Simulation summary

NaLuTe2 (R-3m) by r2SCAN+rVV10 shifted to the HSE06 gap -> computed onset above band gap 1.34 eV, onset of direct absorption at 10 per μm 3.30 eV, direct absorption at 589 nm 0.00 per μm, efficiency of an ideal solar cell 0.5 μm thick by direct absorption 1.4 %
Na4CoPd3O8 (C2/m) by r2SCAN+U shifted to the HSE06 gap -> computed onset above band gap 0.17 eV, onset of direct absorption at 10 per μm 2.05 eV, efficiency of an ideal solar cell 0.5 μm thick by direct absorption 25.1 %
MnCrNbO6 (P42nm) by r2SCAN+U shifted to the HSE06 gap -> computed onset above band gap 0.16 eV, onset of direct absorption at 10 per μm 3.24 eV, direct absorption at 589 nm 0.00 per μm, efficiency of an ideal solar cell 0.5 μm thick by direct absorption 9.5 %
Li2PaTe3 (C2/m) by r2SCAN+rVV10 shifted to the HSE06 gap -> computed onset above band gap 0.06 eV, onset of direct absorption at 10 per μm 3.19 eV, direct absorption at 589 nm 1.8 per μm, efficiency of an ideal solar cell 0.5 μm thick by direct absorption 17.0 %